We ran r2SCAN+rVV10 on Pm-3m SrTiO3(110) on P-4m2 Si3Ge(112) [diamond structure (110)] and found that its ideal work of separation is 1.80 J/m^2, its shortest interatomic distance across the interface is 1.71 Å and its interface dipole (ID) is -1.24 eV.

When Fm-3m NiSi2(111) on Fm-3m CeO2(111) is calculated with r2SCAN+rVV10 (remark: this method failed a lab check: work of separation), the ideal work of separation is 2.66 J/m^2.

We ran r2SCAN+rVV10 on Fm-3m InTe(110) on Cc Cu2GeSe3(010) (remark: this method failed a lab check: work of separation) and found that its ideal work of separation is 0.60 J/m^2.

When Ir (111) on top of Zr-terminated orthorhombic perovskite-structured SrZrO3 (010) is calculated with r2SCAN+rVV10 (remark: this method failed a lab check: a work of adhesion's change between two substrates), the ideal work of separation is 1.55 J/m^2, the adhesion work (no more than twice the surface energy of the metal) is 1.55 J/m^2 and the Young–Dupré contact angle is 118 degrees.

We ran r2SCAN+rVV10 on I-42m Ag2BaGeS4 (001)/4H SiC (10-10) and found that its ideal work of separation is 1.37 J/m^2, its shortest interatomic distance across the interface is 1.89 Å and its interface dipole (ID) is 0.517 eV.

When Cmc21 Si2N2O(010) on P3121 GaAsO4(0001) is calculated with r2SCAN+rVV10, the ideal work of separation is 2.47 J/m^2, the shortest interatomic distance across the interface is 1.66 Å and the interface dipole (ID) is 0.35 eV.

When Ccce AuSn4 (010)/P63mc CdS (10-10) is calculated with r2SCAN+rVV10 (remark: this method failed a lab check: work of separation), the ideal work of separation is 0.61 J/m^2.

We ran r2SCAN+rVV10 on R-3c AlF3 (01-12)/P2/c InNbO4 (010) and found that its ideal work of separation is 1.01 J/m^2, its shortest interatomic distance across the interface is 1.90 Å and its interface dipole (ID) is 2.72 eV.

When P-4m2 CdZnTe2(100) [zincblende (110)] on F-43m BP(110) is calculated with r2SCAN+rVV10, the ideal work of separation is 0.90 J/m^2, the shortest interatomic distance across the interface is 2.34 Å and the interface dipole (ID) is -0.80 eV.

When P-4m2 CdZnTe2 (100) [zincblende (110)]/Pmn21 AgCd2GaS4 (100) is calculated with r2SCAN+rVV10, the ideal work of separation is 0.37 J/m^2, the shortest interatomic distance across the interface is 2.64 Å and the interface dipole (ID) is -0.25 eV.

When AgMg (110) on top of scheelite-structured CaMoO4 (112) is calculated with r2SCAN+rVV10 (remark: this method failed its lab check), the ideal work of separation is 0.86 J/m^2, the adhesion work (no more than twice the surface energy of the metal) is 0.86 J/m^2 and the Young–Dupré contact angle is 102 degrees.

When P6/mmm NbB2 (0001)/P4/nmm SnO (001) is calculated with r2SCAN+rVV10 (remark: this method failed a lab check: work of separation), the ideal work of separation is 1.85 J/m^2.

When Pm-3m LuPd(110) on Fm-3m Co(100), fit 4 is calculated with r2SCAN+rVV10, the ideal work of separation is 3.23 J/m^2, the shortest interatomic distance across the interface is 2.63 Å and the contact potential difference Φ(LuPd) − Φ(Co) is -0.866 eV.

We ran r2SCAN+rVV10 on F-43m AlP (110)/Cmc21 Sr2Nb2O7 (010) and found that its ideal work of separation is 1.32 J/m^2, its shortest interatomic distance across the interface is 1.88 Å and its interface dipole (ID) is 2.06 eV.

We ran r2SCAN+rVV10 on Ta(110) on KTaO3(110) (cubic perovskite structure) (remark: this method failed a lab check: a work of adhesion's change between two substrates) and found that its ideal work of separation is 1.99 J/m^2, its adhesion work (no more than twice the surface energy of the metal) is 1.99 J/m^2 and its Young–Dupré contact angle is 108 degrees.

We ran r2SCAN+rVV10 on Pt3Sn (111) on top of lithium niobate-structured LiNbO3 (11−20) (remark: this method failed a lab check: a work of adhesion's change between two substrates) and found that its ideal work of separation is 0.99 J/m^2, its adhesion work (no more than twice the surface energy of the metal) is 0.99 J/m^2 and its Young–Dupré contact angle is 115 degrees.

When R-3m Cs2O(0001) on Pnma BiF3(101) is calculated with r2SCAN+rVV10, the ideal work of separation is 0.32 J/m^2, the shortest interatomic distance across the interface is 3.02 Å and the interface dipole (ID) is -1.74 eV.

We ran r2SCAN+rVV10 on F-43m TiCoSb(110) on P-3m1 CaMg2N2(10-11) and found that its ideal work of separation is 1.27 J/m^2, its shortest interatomic distance across the interface is 2.00 Å and its interface dipole (ID) is 2.69 eV.

When Pmmn RuB2 (110)/Pnma Sb2S3 (100) is calculated with r2SCAN+rVV10 (remark: this method failed a lab check: work of separation), the ideal work of separation is 1.03 J/m^2.

When R-3c Ba3W2O9 (11-23)/R-3c PrAlO3 (11-20) is calculated with r2SCAN+rVV10, the ideal work of separation is 1.31 J/m^2, the shortest interatomic distance across the interface is 1.83 Å and the interface dipole (ID) is -1.15 eV.

We ran r2SCAN+rVV10 on Pm-3m Sr3SnO(110) on P-6m2 WN(10-10) and found that its ideal work of separation is 1.29 J/m^2, its shortest interatomic distance across the interface is 2.58 Å and its contact potential difference Φ(Sr3SnO) − Φ(WN) is -3.20 eV.

We ran r2SCAN+rVV10 on P4/nmm ThOTe(001) on P-3m1 SrMg2Sb2(0001) and found that its ideal work of separation is 0.430 J/m^2, its shortest interatomic distance across the interface is 2.94 Å and its interface dipole (ID) is 0.561 eV.

We ran r2SCAN+rVV10 on Fm-3m Ag (111)/Pnma SrH2 (100), coincidence cell 2 (remark: this method failed a lab check: work of separation) and found that its ideal work of separation is 0.970 J/m^2.

We ran r2SCAN+rVV10 on Cmc21 Ge2ON2 (110)/Fdd2 Ag2O3 (010) and found that its ideal work of separation is 2.22 J/m^2, its shortest interatomic distance across the interface is 1.32 Å and its interface dipole (ID) is -0.50 eV.

When Fd-3m Si (111)/I-42d MgGeP2 (110) is calculated with r2SCAN+rVV10, the ideal work of separation is 1.89 J/m^2, the shortest interatomic distance across the interface is 2.24 Å and the interface dipole (ID) is 0.382 eV.

When Fm-3m HgF2 (110)/F-43m GaP (110) is calculated with r2SCAN+rVV10, the ideal work of separation is 2.05 J/m^2 and the shortest interatomic distance across the interface is 1.84 Å.

We ran r2SCAN+rVV10 on P4/nmm ZrSiSe (001)/Pnma Ca2Si (100) (remark: this method failed a lab check: work of separation) and found that its ideal work of separation is 0.83 J/m^2.

When Fm-3m NaCl (100)/Pnma GeSe (100) is calculated with r2SCAN+rVV10, the ideal work of separation is 0.246 J/m^2, the shortest interatomic distance across the interface is 3.44 Å and the interface dipole (ID) is -0.0492 eV.

When F-43m BP(110) on Fm-3m SrTe(100) is calculated with r2SCAN+rVV10, the ideal work of separation is 0.69 J/m^2, the shortest interatomic distance across the interface is 2.47 Å and the interface dipole (ID) is 1.74 eV.

We ran r2SCAN+rVV10 on Im-3 IrAs3 (110)/Pnma LaYO3 (100) and found that its ideal work of separation is 1.24 J/m^2, its shortest interatomic distance across the interface is 1.92 Å and its interface dipole (ID) is 0.72 eV.

We ran r2SCAN+rVV10 on Ce (111) on top of Y-terminated aluminium diboride-structured YB2 (11−21) and found that its ideal work of separation is 2.10 J/m^2, its adhesion work (no more than twice the surface energy of the metal) is 2.10 J/m^2, its Young–Dupré contact angle is 63 degrees and its interfacial separation is 2.17 Å.

We ran r2SCAN+rVV10 on Fm-3m ThSe (100)/Pm-3m SrTiO3 (100) (remark: this method failed a lab check: work of separation) and found that its ideal work of separation is 1.89 J/m^2.